Computed values

When RuAlTa (space group Pmma) is calculated with DFT-HSE06, the mean density of states in a window of roughly ±0.4 eV centred on E_F is 0.460 states/eV per atom.
When gallium on the platinum site (site 3 of 3) in AuPt5 (space group P4/mmm) (substitution level 1/20) is calculated with DFT-HSE06, the mean density of states in a window of roughly ±0.4 eV centred on E_F is 0.831 states/eV per atom.
We ran DFT-PBEsol on PtNi3Pd8 (space group P1) (uniaxial strain ∥ [100]: +0.8%) and found that its mean density of states in a window of roughly ±0.4 eV centred on E_F is 1.594 states/eV per atom, its spin polarization near the Fermi level is -42.09 %, its largest on-site spin moment is 0.936 Bohr magnetons, its strain energy is 0.303 meV atom⁻¹ and its σ (uniaxial, tension positive) is 0.931 GPa.
When Ru6Al5P (space group Immm) is calculated with DFT-r2SCAN, the mean density of states in a window of roughly ±0.4 eV centred on E_F is 0.546 states/eV per atom.
When vanadium on the germanium site in Sc5Ge3 (space group P63/mcm) (substitution level 1/12) is calculated with DFT-HSE06, the mean density of states in a window of roughly ±0.4 eV centred on E_F is 0.433 states/eV per atom, the spin polarization near the Fermi level is -13.79 %, the total spin magnetic moment of the cell is 4.146 Bohr magnetons and the largest on-site spin moment is 2.975 Bohr magnetons.
When a neutral native calcium interstitial in Cu2MgCaP2 (space group P-3m1) (simulation box of 24 atoms) is calculated with DFT (LDA), the mean density of states in a window of roughly ±0.4 eV centred on E_F is 0.250 states/eV per atom.
We ran DFT-r2SCAN on scandium on the germanium site in FeGe2 (space group I4/mcm) (substitution level 1/16) and found that its mean density of states in a window of roughly ±0.4 eV centred on E_F is 0.424 states/eV per atom, its spin polarization near the Fermi level is -9.12 %, its total spin magnetic moment of the cell is 13.45 Bohr magnetons and its largest on-site spin moment is 2.184 Bohr magnetons.
When WTa3As4 (space group Pm) is calculated with TM, the mean density of states in a window of roughly ±0.4 eV centred on E_F is 0.400 states/eV per atom.
When iron on the chromium site in hollandite-type Cr4KO8 (25% Fe doping) is calculated with LDA+U, the mean density of states in a window of roughly ±0.4 eV centred on E_F is 0.278 states/eV per atom, the spin polarization near the Fermi level is 99.97 %, the total spin magnetic moment of the cell is 11 Bohr magnetons and the largest on-site spin moment is 3.776 Bohr magnetons.
When Zr4CoN5 (space group I4/m) (↑↓↑↓ spin stacking of (001) planes) is calculated with HISS, the mean density of states in a window of roughly ±0.4 eV centred on E_F is 0.192 states/eV per atom and the largest on-site spin moment is 2.030 Bohr magnetons.
When Mo10Zr10BC14 (space group P1) is calculated with DFT (LDA), the mean density of states in a window of roughly ±0.4 eV centred on E_F is 0.455 states/eV per atom.
We ran HSE12 on the neutral magnesium vacancy in Au2Mg2Ba (space group I4/mmm) (simulation box of 25 atoms) and found that its mean density of states in a window of roughly ±0.4 eV centred on E_F is 0.401 states/eV per atom.
We ran DFT-r2SCAN on Rh3La2Ge (space group R-3m) and found that its mean density of states in a window of roughly ±0.4 eV centred on E_F is 0.494 states/eV per atom.
We ran TASK on Co6ZrP4 (space group P-6m2) and found that its mean density of states in a window of roughly ±0.4 eV centred on E_F is 0.607 states/eV per atom.
We ran DFT-r2SCAN on Ru substituting for Hf in Hf2Si (space group I4/mcm) (1 in 16) and found that its mean density of states in a window of roughly ±0.4 eV centred on E_F is 0.472 states/eV per atom.
When Sn2GaAlPb2H2 (space group P3m1) is calculated with DFT-r2SCAN, the mean density of states in a window of roughly ±0.4 eV centred on E_F is 0.196 states/eV per atom.
We ran r2SCAN-L on PtRuO4 (space group Cmmm) (remark: doubtful: the cells may be in different spin or electronic states, so their differences needn't come from the stated change) and found that its mean density of states in a window of roughly ±0.4 eV centred on E_F is 0.580 states/eV per atom.
When Co8WTa3 (space group R3m) (ISPIN = 1) is calculated with DFT-HSE06, the mean density of states in a window of roughly ±0.4 eV centred on E_F is 0.726 states/eV per atom.
We ran DFT-r2SCAN on a neutral N interstitial in Mg3Ir2PtIn3 (space group P-62m) (27-atom cell) and found that its mean density of states in a window of roughly ±0.4 eV centred on E_F is 0.396 states/eV per atom.
We ran PBEsol+D3 on mercury on the copper site (site 1 of 2) in luzonite Cu3AsS4 (substitution level 1/15) and found that its mean density of states in a window of roughly ±0.4 eV centred on E_F is 0.253 states/eV per atom.
When MoW2SiC4 (space group P3m1) (-2% (0001) biaxial strain) is calculated with DFT-PBEsol, the mean density of states in a window of roughly ±0.4 eV centred on E_F is 0.483 states/eV per atom, the strain energy is 11.12 meV atom⁻¹ and the ⟨σ_∥⟩ (tension positive) is -7.927 GPa.
When Ga2NSb (space group P3m1) is calculated with DFT-HSE06, the mean density of states in a window of roughly ±0.4 eV centred on E_F is 0.224 states/eV per atom.
We ran DFT-HSE06 on BiSc4Sb3Te4 (space group I4mm) and found that its mean density of states in a window of roughly ±0.4 eV centred on E_F is 0.377 states/eV per atom.
When GaAlNb2Zr2 (space group P4mm) (1:1 superlattice) is calculated with DFT-r2SCAN, the mean density of states in a window of roughly ±0.4 eV centred on E_F is 0.802 states/eV per atom.